Computed values

At the r²SCAN+U level, AgCoF3 (space group Pm-3m) shows a cell volume of 64.15 Å³, a number of atoms in the cell of 5 and a volume per atom of 12.83 Å³.
At the DFT (PBEsol) level, AgPO3 (space group Fd-3m) shows a unit-cell volume (80 atoms) of 773.3 Å³.
At the r2SCAN meta-GGA level, La2InCuSi2 (space group P-6m2) shows a cell volume (Z = 1) of 142.1 Å³.
According to MS-B86bl, BaSrHgSb2 (space group Cmc2_1) has a unit-cell volume of 721.8 Å³ and a number of formula units Z of 4.
According to DFT (PBE), NbBO4 (space group I4_1/a) has a volume of the unit cell of 200.4 Å³, a number of atoms in the cell of 24 and a volume per atom of 8.350 Å³.
According to DFT (PBEsol), Pd has a unit cell volume (4 atoms) of 58.50 Å³.
According to PET-MAD-S 1.6 (machine-learned potential), KClF4 (space group I4/mcm) has a unit cell volume of 401.6 Å³ and a number of atoms in the cell of 24.
At the DFT (PBE) level, TmNi4B4 (space group P4_2/nmc) shows a unit cell volume (18 atoms) of 177.3 Å³.